Computed values

sodium bismuth disulfide in Fdd2, #43 by MACE-MPA-0 (machine-learned potential) → unit cell volume 785.3 Å³, number of atoms in the cell 32, volume per atom 24.54 Å³
Pt₃Co₂ in Cmmm, #65 by HSE06 hybrid DFT → unit cell volume 143.6 Å³, number of formula units Z 2